DFT results

crystal, symmetry, functional, "constant-volume heat capacity (Cv, 50 K) [J/(mol K)]", "constant-volume heat capacity (Cv, 100 K) [J/(mol K)]", "constant-volume heat capacity (Cv, 200 K) [J/(mol K)]", "constant-volume heat capacity (Cv, 298 K) [J/(mol K)]", "constant-volume heat capacity (Cv, 600 K) [J/(mol K)]", "constant-volume heat capacity (Cv, 1000 K) [J/(mol K)]"
ordered In0.5Al0.5P, I-42d, DFT-r2SCAN, 9.8, 21.4, 36.8, 43.0, 48.0, 49.2
Sc(TeO3)F, Pnna, DFT-r2SCAN, 21.6, 54.0, 96.6, 117.6, 139.8, 145.8
rubidium manganese arsenide (RbMnAs), P4/nmm, r2SCAN+rVV10, 30.6, 55.5, 69.0, 72.0, 74.1, 74.7
cubic perovskite cesium cadmium fluoride (CsCdF3), Pm-3m, DFT-r2SCAN, 43.0, 80.0, 107.0, 115.5, 122.5, 124.0